First-principles data

| crystal | symmetry | method | result |
|---|---|---|---|
| trigonal Si$_{3}$CGe$_{2}$ | P3m1 | PET-OMAD-S (machine-learned potential) | unit-cell volume (Z = 1) 103.1 Å³ |
| rhombohedral Ti$_{3}$VWC$_{5}$ | R3m | GFN1-xTB (tight binding) | unit-cell volume (hexagonal axes, 30 atoms) 279.0 Å³; volume per atom 9.301 Å³ |
| orthorhombic KTaB$_{2}$O$_{6}$ | Pmc2$_{1}$ | DFT (r2SCAN) | unit-cell volume (Z = 4) 537.2 Å³; volume per atom 13.43 Å³ |
| trigonal Rh$_{3}$Co$_{7}$Ru$_{2}$ | P321 | DFT-PBEsol | unit-cell volume 140.0 Å³; number of formula units Z 1 |
| tetragonal VTiRh$_{6}$ | P4/mmm | optB86b-vdW | unit-cell volume (Z = 1) 109.6 Å³; volume per atom 13.70 Å³ |
| orthorhombic Sr$_{2}$CuO$_{2}$F$_{2}$ | Fmmm | DFT-PBEsol | unit-cell volume 394.2 Å³; number of atoms in the cell 28 |
| tetragonal Y$_{3}$RuSb$_{4}$ | P4/nmm | r²SCAN+rVV10 | unit-cell volume 439.0 Å³; number of atoms in the cell 16 |
| CsNaCdO2 | C2/c | DFT (r2SCAN) | unit-cell volume (20 atoms) 378.4 Å³ |
| orthorhombic TmNiIn$_{4}$ | Cmcm | DFT (r2SCAN) | unit-cell volume (Z = 4) 514.1 Å³ |
| Sr2CuO3 | Immm | PET-OMat-S (machine-learned potential) | unit-cell volume 178.6 Å³; number of atoms in the cell 12 |
| Ba6AuZn2N | P21/c | DFT (r2SCAN) | unit-cell volume (20 atoms) 768.0 Å³ |
| monoclinic Pb$_{6}$STe$_{4}$Se | Cm | MACE-MPA-0 (machine-learned potential) | unit-cell volume (Z = 2) 795.1 Å³; volume per atom 33.13 Å³ |